First-principles data

Ca5Bi2O2 [P4/mmm] was studied in HISS+SOC, where its calculated Eg equals 1.0 eV.
Within HSE06, NH4VBr3 [P63] is found to have a calculated Eg of 4.1 eV.
Within HSE06, Nb2TaTe2Se4 [P3m1] is found to have a calculated Eg of 0.0 eV.
Within HSE06, RhCa2BaO5 [Immm] is found to have a calculated Eg of 1.5 eV.
PmLa2K3Te6 [C2/m] was studied in HSE06 (remark: 4f levels left out), where its calculated Eg equals 2.1 eV.
Within r2SCAN, ScYSr3As4 [P21/m] is found to have a calculated Eg of 0.6 eV.
Within HSE06, Pd3CoO6 [Cmmm] is found to have a calculated Eg of 1.3 eV.
Within HSE06, a slab model of the (010) surface of La2OS2 (~8 Å thick, indexed on the ordered crystal's axes, outermost S replaced by Te) is found to have a calculated Eg of 1.3 eV.
MgAg2SiS4 [I-42m] was studied in HSE06, where its calculated Eg equals 2.6 eV.
AlBr3 [P21/c] was studied in PBE0 (remark: it relaxed far from the starting structure), where its calculated Eg equals 6.4 eV.
IrMo3Ta6 [P21/m] was studied in r2SCAN, where its calculated Eg equals 0.0 eV.
PdScAs [P63mc] was studied in HSE06, where its calculated Eg equals 0.0 eV.